HSE06+SOC gives positive charge carriers (holes) in FeMnTaGe (#216) a maximum power factor per unit relaxation time (PF/τ) for Seebeck magnitudes ≥ 100 μV/K at room temperature of 9.7 ×10¹⁰ W/(m K² s).
r²SCAN gives Ca2YZn6 (P6/mmm) a zz component of the Zn electric-field-gradient tensor in its principal axis system of 7.54 ×10²¹ V/m², a (V_xx − V_yy)/V_zz at the Zn site of 0.34, an unsigned quadrupole coupling constant (QCC) of Zn of 22.3 MHz and a maximum zinc nuclear quadrupole resonance (NQR) frequency of 6.53 MHz.
r²SCAN predicts that NiScAs2 (#129) has a CIELAB lightness L* of 78, a redness (a*) of 4, a CIE b* of 1 and a CIELAB chroma C* of 4.
r²SCAN gives RuCuF7 (#74) a conduction-band effective mass along b of 12 m0, an electron mass parallel to the a-axis of 27 m0 and an effective mass of electrons along the crystallographic c axis of 29 m0.